CaSi2 in I4/mmm by SCAN -> unit-cell volume (6 atoms) 143.1 Å³
rhombohedral ordered Cd0.8Hg0.2S0.4Se0.6 in R3m by r2SCAN -> unit cell volume (hexagonal axes) 829.1 Å³, number of atoms in the cell 30, volume per atom 27.64 Å³
tetragonal Mg2YPd2 in I4/mmm by SevenNet-0 (machine-learned potential) -> cell volume V 207.1 Å³, number of atoms in the cell 10
tetragonal BOBr in I4/m by r2SCAN -> unit cell volume (Z = 8) 521.0 Å³
Zn4P6N12S in I-43m by PET-OMAD-S+D3(BJ) (machine-learned potential) -> unit cell volume (46 atoms) 537.7 Å³
PbSbO2Cl in I4mm by rev-vdW-DF2 -> unit cell volume (Z = 2) 187.1 Å³
ReTcTe4 in P-1 by r²SCAN+rVV10 -> unit cell volume (Z = 2) 307.8 Å³
monoclinic Zr3GeAs5 in Pm by r2SCAN -> volume of the conventional unit cell (36 atoms) 686.9 Å³, volume per atom 19.08 Å³
HfZrSiGeO8 in I-4m2 by PBE -> volume of the unit cell 279.5 Å³, number of formula units Z 2
tetragonal Ta2V2CrMn in P4mm by PBEsol -> cell volume V (Z = 1) 82.78 Å³
rhombohedral MgCdS2 in R3m by CHGNet 0.3.0 (machine-learned potential) -> conventional cell volume (hexagonal axes) 297.0 Å³, number of formula units Z 3, volume per atom 24.75 Å³
monoclinic TiCl4 in P21/c by r²SCAN+rVV10 -> cell volume V 573.4 Å³, number of atoms in the cell 20
hexagonal Sc2Al in P63/mmc by r2SCAN -> unit cell volume (6 atoms) 127.8 Å³
monoclinic GaScAl2N4 in Pm by PBE -> unit cell volume 94.76 Å³, number of formula units Z 1
ZnAs2Te in R3m by r²SCAN+D4 -> unit-cell volume (hexagonal axes) 299.6 Å³, number of formula units Z 3
monoclinic Ag2Ni2TiO5 in Pm by r²SCAN+U -> unit-cell volume 235.4 Å³, number of atoms in the cell 20, volume per atom 11.77 Å³
tetragonal Co4Ru3Ni in P-4m2 by r2SCAN (remark: doubtful) -> unit cell volume 96.39 Å³, number of atoms in the cell 8
orthorhombic Cs4Na2Li2TeSe3 in Fmm2 by PET-OMat-S+D3(BJ) (machine-learned potential) -> unit cell volume 1544 Å³, number of formula units Z 4, volume per atom 32.16 Å³
tetragonal CsRb2ReO4 in I-4 by LDA -> unit-cell volume (Z = 2) 325.1 Å³
tetragonal BaCaTe4 in P4/nbm by r2SCAN -> conventional cell volume 424.6 Å³, number of formula units Z 2
TiS in P63/mmc by vdW-DF-C09 -> unit-cell volume 58.06 Å³, number of formula units Z 2
tetragonal VRu3 in I4/mmm by N12 -> cell volume (8 atoms) 106.8 Å³
orthorhombic Ir4Mg3Si in Fmmm by PBEsol -> volume of the unit cell 445.6 Å³, number of formula units Z 4
Tl2PtS2 in Cmc21 by r²SCAN+rVV10 -> unit cell volume (Z = 4) 487.6 Å³
Zr4PdCd in P4/mmm by PBEsol -> cell volume V (Z = 1) 123.5 Å³
CdZn3SeS2Te in Imm2 by PBEsol -> cell volume V 749.8 Å³, number of formula units Z 4, volume per atom 23.43 Å³
trigonal KBa2Pt in P3m1 by r²SCAN+rVV10 -> cell volume 210.4 Å³, number of atoms in the cell 4, volume per atom 52.60 Å³
L12 TaCo3 in Pm-3m by PBEsol -> unit cell volume (Z = 1) 46.24 Å³
tetragonal La5IrSe4 in I4/m by r2SCAN -> unit-cell volume (20 atoms) 573.8 Å³
monoclinic K2AuAgTe2 in C2/m by PBEsol+D3(BJ) -> unit cell volume 395.9 Å³, number of formula units Z 2, volume per atom 32.99 Å³
orthorhombic BaCaF5 in Pmmm by r2SCAN -> unit cell volume (14 atoms) 203.8 Å³, volume per atom 14.56 Å³
SrRhTeO6 in P312 by r2SCAN -> cell volume 126.9 Å³, number of formula units Z 1